DFT results

[r2SCAN] Sr8Ga3N8 (space group C2/m) (remark: metallic, and in good metals electrons carry most of the heat): Pugh's ductility index (B/G) = 1.68, longitudinal wave velocity = 4.83 km s⁻¹, shear wave velocity = 2.78 km s⁻¹, average sound velocity = 3.09 km s⁻¹, Debye temperature T_D = 342 K, minimum lattice thermal conductivity κ_min = 0.80 W m-1 K-1
[r2SCAN+rVV10] Ba6Sb3P (space group P21/c): Pugh's ductility index (B/G) = 2.70, longitudinal wave velocity = 2.94 km s⁻¹, shear wave velocity = 1.46 km s⁻¹, average sound velocity = 1.64 km s⁻¹, Debye temperature T_D = 137 K, minimum lattice thermal conductivity κ_min = 0.26 W m-1 K-1
[r2SCAN] AlH2P3O10 (space group P2_1/c): Pugh's ductility index (B/G) = 1.18, longitudinal wave velocity = 5.86 km s⁻¹, shear wave velocity = 3.69 km s⁻¹, average sound velocity = 4.06 km s⁻¹, Debye temperature T_D = 543 K, minimum lattice thermal conductivity κ_min = 1.5 W m-1 K-1
[r2SCAN] GaZn2Cu3 (space group Cmmm) (remark: metallic, and in good metals electrons carry most of the heat): Pugh's ductility index (B/G) = 3.72, longitudinal wave velocity = 4.60 km s⁻¹, shear wave velocity = 2.05 km s⁻¹, average sound velocity = 2.31 km s⁻¹, Debye temperature T_D = 295 K, minimum lattice thermal conductivity κ_min = 0.89 W m-1 K-1
[r2SCAN] RhMgCuF6 (space group P4_2nm): Pugh's ductility index (B/G) = 3.80, longitudinal wave velocity = 5.47 km s⁻¹, shear wave velocity = 2.41 km s⁻¹, average sound velocity = 2.72 km s⁻¹, Debye temperature T_D = 356 K, minimum lattice thermal conductivity κ_min = 1.1 W m-1 K-1
[r2SCAN] Ba3PbO4 (space group C2/m): Pugh's ductility index (B/G) = 2.26, longitudinal wave velocity = 3.69 km s⁻¹, shear wave velocity = 1.95 km s⁻¹, average sound velocity = 2.18 km s⁻¹, Debye temperature T_D = 236 K, minimum lattice thermal conductivity κ_min = 0.56 W m-1 K-1
[r2SCAN] MnTa5 (space group P4/mmm) (remark: metallic, and in good metals electrons carry most of the heat): Pugh's ductility index (B/G) = 2.70, longitudinal wave velocity = 4.50 km s⁻¹, shear wave velocity = 2.24 km s⁻¹, average sound velocity = 2.51 km s⁻¹, Debye temperature T_D = 292 K, minimum lattice thermal conductivity κ_min = 0.76 W m-1 K-1
[r2SCAN] Rb2NaBiF6 (space group Fm-3m): Pugh's ductility index (B/G) = 2.02, longitudinal wave velocity = 3.70 km s⁻¹, shear wave velocity = 2.02 km s⁻¹, average sound velocity = 2.25 km s⁻¹, Debye temperature T_D = 255 K, minimum lattice thermal conductivity κ_min = 0.62 W m-1 K-1
[r2SCAN] ScNb2Mn9 (space group C2/m) (remark: metallic, and in good metals electrons carry most of the heat): Pugh's ductility index (B/G) = 1.05, longitudinal wave velocity = 5.22 km s⁻¹, shear wave velocity = 3.38 km s⁻¹, average sound velocity = 3.70 km s⁻¹, Debye temperature T_D = 446 K, minimum lattice thermal conductivity κ_min = 1.1 W m-1 K-1
[r2SCAN] Au7Pd2 (space group P-31m) (remark: metallic, and in good metals electrons carry most of the heat): Pugh's ductility index (B/G) = 5.55, longitudinal wave velocity = 3.39 km s⁻¹, shear wave velocity = 1.29 km s⁻¹, average sound velocity = 1.47 km s⁻¹, Debye temperature T_D = 170 K, minimum lattice thermal conductivity κ_min = 0.51 W m-1 K-1
[r2SCAN] SrMg2CuAu4 (space group R-3m) (remark: metallic, and in good metals electrons carry most of the heat): Pugh's ductility index (B/G) = 3.53, longitudinal wave velocity = 3.05 km s⁻¹, shear wave velocity = 1.38 km s⁻¹, average sound velocity = 1.56 km s⁻¹, Debye temperature T_D = 170 K, minimum lattice thermal conductivity κ_min = 0.43 W m-1 K-1
[r2SCAN] Mg12ZnGa3 (space group P4/mmm) (remark: metallic, and in good metals electrons carry most of the heat): Pugh's ductility index (B/G) = 1.82, longitudinal wave velocity = 5.27 km s⁻¹, shear wave velocity = 2.97 km s⁻¹, average sound velocity = 3.30 km s⁻¹, Debye temperature T_D = 362 K, minimum lattice thermal conductivity κ_min = 0.85 W m-1 K-1